Computed values

formula & symmetry & case & theory & remark & result \\
\hline
LaPtSn2Si & I4mm & - & PBEsol & - & density of states within about 0.2 eV of the Fermi level 0.305 states/eV per atom \\
SiTe & Cmc21 & electrons & HSE06 with spin–orbit coupling & - & Seebeck coefficient at 600 K (doping 1e+18 per cm³) -506 μV/K; Seebeck coefficient at 600 K (doping 1e+19 per cm³) -310 μV/K; Seebeck coefficient at 600 K (doping 1e+20 per cm³) -131 μV/K; Seebeck coefficient at 600 K (doping 1e+21 per cm³) -57 μV/K \\
EuIr2 & Fd-3m & - & r²SCAN & - & bulk modulus 183 GPa \\
HfZrO4 & Pc & aluminum-lanthanum pair (Al_Zr–La_Hf), ordered arrangement of the alloy atoms & HSE06 & shallow levels aren't counted & lowest stable charge -2 e \\
Ca2NbMoO6 & P21/c & at a temperature of 300 K & r²SCAN+U & - & cubic forces at classical thermal displacements percent of harmonic 15; four phonon percent of heat carrying phonons scattering 10; tunnelling percent of conductivity 10 \\
Ba2Ni2CuN2 & Cmce & - & r²SCAN & - & mean Bader basin volume (Ba) 27.9 Å³; mean Bader basin volume (Ni) 18.9 Å³; mean Bader basin volume (Cu) 19.1 Å³; mean Bader basin volume (N) 12.5 Å³ \\
NaMnF4 & P21/c & - & r²SCAN+U & - & effective density of valence states at 300 K 1.4e+20 per cm³; distance to the next valence band of its spin 0.92 eV; distance to the valence top of the other spin 2.16 eV \\
NiRuGe2 & Pmc21 & Ru-99 Mossbauer data & r²SCAN & - & isomer shift against Ru metal (Ru) -0.53 mm/s; quadrupole coupling (Ru) 0.55 mm/s; field gradient Vzz (Ru) 7.08 ×10²¹ V/m²; field gradient's asymmetry (Ru) 0.37 \\
Ca2ZnAsN & P21/m & - & r²SCAN+rVV10 & - & density 4.03 g/cm³; energy above competing phases -36 meV/atom; cohesive energy 3.87 eV/atom \\
RbEuZrF7 & Cmcm & - & r²SCAN & - & energy above hull 23 meV/atom; cohesive energy 5.38 eV/atom; density 4.27 g/cm³ \\
Ag2Cu(NO3)4 & P-1 & - & r²SCAN and HSE06 & - & static dielectric constant 6.9 \\
4H-SnSe2 & P63mc & valence-band holes & HSE06 with spin–orbit coupling & - & Seebeck coefficient at 900 K (doping 1e+18 per cm³) 245 μV/K; Seebeck coefficient at 900 K (doping 1e+19 per cm³) 575 μV/K; Seebeck coefficient at 900 K (doping 1e+20 per cm³) 388 μV/K; Seebeck coefficient at 900 K (doping 1e+21 per cm³) 208 μV/K \\
GaN0.969P0.031 & F-43m & random alloy & r²SCAN & - & formation energy -0.61 eV per atom \\
W3Co3N & Fd-3m & double counting: fixed, kelvin: 600 & r²SCAN+DMFT at 600 K with a fixed double counting & - & magnetic ions' share of the states at the poorer edge of the gap by DMFT, taken as 0 if there is no gap or a wide band sets it 0.00 % \\
NaHg2O2Cl & P6222 & - & HSE06 & - & calculated least direct gap 3.58 eV; calculated band gap with spin-orbit coupling 3.32 eV; calculated least direct gap with spin-orbit coupling 3.53 eV \\
Y4ScZn5 & P4/mmm & - & r²SCAN & - & shear modulus 40.1 GPa; Young's modulus 101 GPa; Poisson ratio 0.26; density 5.54 g/cm³; hydrostatic bulk modulus 68.5 GPa; universal anisotropy index 0.59 \\